DFT results

Within r2SCAN+rVV10, PuAuTlSe$_3$ [Cmcm, No. 63] is found to have a hole mass (along a) of 1.2 m_e, a hole mass (along b) of 1.3 m_e and a hole mass (along c) of 2.2 m_e.